First-principles data

compound  space group  theory  result
CsRbPb2Cl6  P4/mmm  PET-OMat-S+D3(BJ) (machine-learned potential)  unit cell volume 361.4 Å³; number of atoms in the cell 10; volume per atom 36.14 Å³
rock-salt GeSe  -  LDA  unit cell volume 167.4 Å³; number of formula units Z 4
SiTa  I-4m2  PBEsol  volume of the unit cell 65.72 Å³; number of formula units Z 2
Cs3Rb(SeO3)2  P-3m1  r²SCAN+rVV10  volume of the unit cell 278.8 Å³; number of formula units Z 1
Pd2Zn2In  P4/mbm  r2SCAN  volume of the unit cell 156.3 Å³; number of atoms in the cell 10; volume per atom 15.63 Å³
γ′-Pt3Al  -  OFR2  unit-cell volume (4 atoms) 58.30 Å³
CaIrZn4  Pmma  r2SCAN  unit cell volume (Z = 2) 217.4 Å³
CsCl-type LiAu  -  PBE  cell volume V (Z = 1) 30.57 Å³
Mg5Zn7Ge6O24  P1  rigid-ion Morse (force field)  cell volume V 561.4 Å³; number of atoms in the cell 42
Sc3OsC4  Immm  PBEsol  conventional cell volume (Z = 2) 180.5 Å³
Cd4Se3S  P-43m  SevenNet-0 (machine-learned potential)  unit cell volume (8 atoms) 232.0 Å³
Sr4CoSbO8  Cmmm  r2SCAN  unit cell volume (Z = 2) 394.5 Å³
ZrSi2S6  P21/c  r²SCAN+rVV10  unit cell volume 828.4 Å³; number of atoms in the cell 36
LiNiSnO4  Imma  r²SCAN+U  volume of the unit cell 307.7 Å³; number of formula units Z 4
TaCu3Po4  P-43m  r²SCANh  unit cell volume 227.7 Å³; number of formula units Z 1
GaN  -  PBEsol  conventional cell volume (4 atoms) 45.48 Å³